We ran BEEF-vdW on Cu2HgSiO4 [Pmn21] (-2.25% uniaxial strain along [010]) and found that its elastic strain energy is 1.266 meV/atom and its σ<sub>uniaxial</sub> (tensile > 0) is -1.271 GPa.